Calculated properties

formula & space group & theory & result \\
\hline
Au8CuIn2 & Immm & GGA-PBEsol & unit cell volume (Z = 2) 394.9 Å³ \\
Al1 Ga1 Sb2 & P$\bar{4}$m2 & SevenNet-0+D3(BJ) (machine-learned potential) & volume of the conventional unit cell 116.1 Å³; number of formula units Z 1 \\
Al1 Ga2 P1 Sb2 & P3m1 & PET-OMat-S (machine-learned potential) & cell volume V 162.2 Å³; number of atoms in the cell 6 \\
Bi4 S3 Te3 & C2/m & PBE+D3(BJ) & unit cell volume 606.8 Å³; number of formula units Z 2; volume per atom 30.34 Å³ \\
Al3 Co3 Mo1 Ta1 & Pmm2 & SevenNet-0 (machine-learned potential) & unit cell volume (8 atoms) 109.9 Å³ \\
AuC6F5 & Cmcm & DFT-LDA & unit cell volume (Z = 4) 591.3 Å³; volume per atom 12.32 Å³ \\
Ce1 N4 Zr2 & Cmcm & r²SCAN & unit cell volume (28 atoms) 369.3 Å³; volume per atom 13.19 Å³ \\
In1 Te2 & Pmma & r²SCAN+rVV10 & unit cell volume 859.0 Å³; number of formula units Z 8 \\